1. Zn10Mg2Ca [Fmmm]: DFT-r2SCAN quadrupole coupling size (Mg) 2.92 MHz, highest NQR line (Mg) 0.800 MHz
2. Ge3Si [R3m], +2% biaxial strain in the (0001) plane: DFT-PBEsol volume 22.7 Å³/atom
3. CrAl2InS6 [C2/c], at 300 K: DFT-r2SCAN lattice thermal conductivity 4.4 W/(m K), isotopically pure lattice thermal conductivity 4.4 W/(m K), lattice thermal conductivity in 100 nm grains 2.3 W/(m K), lattice thermal diffusivity 2.5 mm²/s, isochoric heat capacity 1.78 MJ/(m³ K), heat capacity weighted anharmonic linewidth percent of frequency 1.6
4. InCoCuO4 [P2_1/c]: r2SCAN+U volume 11.5 Å³/atom
5. LaTl5Cl8 [I-4]: DFT-HSE06 calculated least direct gap 4.36 eV, calculated band gap with spin-orbit coupling 4.02 eV, calculated least direct gap with spin-orbit coupling 4.12 eV
6. GaIn2BSbP3 [Pmm2]: DFT-r2SCAN density 4.886 g/cm³, mean distance to the nearest neighbour 2.279 Å, lattice constant a 3.955 Å, lattice constant b 7.767 Å, lattice constant c 5.806 Å, mean distance from Sb to its nearest neighbour 2.346 Å
7. TiPt5Hg2 [P4/mmm], spin-orbit: if heavy: Eliashberg theory (on r2SCAN's linear response, with PBEsol's spin-orbit correction) superconducting temperature by isotropic Eliashberg theory in r2SCAN, with any correction for spin-orbit coupling 0.0 K, superconducting temperature by anisotropic Eliashberg theory in r2SCAN, with any correction for spin-orbit coupling 0.0 K, electron-phonon coupling λ in r2SCAN, with any correction for spin-orbit coupling 0.20, logarithmic mean energy of the phonons that couple in r2SCAN, with any correction for spin-orbit coupling 8.1 meV, Sommerfeld coefficient γ in r2SCAN, with any correction for spin-orbit coupling 4.37 mJ/(mol K²), product of λ and the phonons' mean square energy 25 meV²
8. ZnMn3C2 [P6_3/mmc]: DFT-r2SCAN nearest neighbours (Mn–C) 1.93 Å, nearest neighbours (Mn–Zn) 2.69 Å
9. Mn3Sr4Ge3O15 (0001) [P6_3/m], terminated by Mn2O4 (out of Mn3O6) over Sr4Ge3O9: DFT-r2SCAN work function 5.08 eV
10. LaAgI4O12 [Cc]: r2SCAN+rVV10 mean Bader basin volume (Ag) 18.8 Å³, mean Bader basin volume (La) 17.8 Å³, mean Bader basin volume (I) 16.8 Å³, mean Bader basin volume (O) 15.1 Å³
11. AlPd8P2 [C2/m]: DFT-r2SCAN resistivity times mean free path along worst axis 20.7 ×10⁻¹⁶ Ω m²
12. MgPb3Se4 [P-43m]: DFT-PBEsol calculated band gap 0.74 eV